DFT results

Q: What does r2SCAN give for the (11-20) surface plane of NbAuAl (space group P63/mmc) (4.4 Å thin film)?
A: The calculated band gap is 0.00 eV.

Q: What does HSEsol give for Hf5Mn4Cu (space group P4/mmm) ([110] axis strained by +2.4%, remaining dimensions unchanged)?
A: The calculated band gap is 0.00 eV.

Task: estimate the HSE06 result for Fr2K2OCl2 (space group I4/mmm).
Answer: calculated band gap 2.21 eV

Q: What does WC give for GeSi3 (space group P-4m2) (+0.75% biaxial strain in the (001) plane)?
A: The calculated band gap is 0.30 eV.

Q: What does HSE06+D3 give for MgSb2I2 (space group R3m)?
A: The calculated band gap is 1.51 eV.

Task: estimate the PBEsol result for the (110) surface plane of RhCu4Al5 (space group P4/m) (13.9 Å thin film).
Answer: calculated band gap 0.00 eV

Q: What does HSE06 give for NaHgPO4 (space group Cmcm)?
A: The calculated band gap is 3.32 eV.

Task: estimate the HSE06 result for Zn2AlPN4 (space group I-4).
Answer: calculated band gap 4.42 eV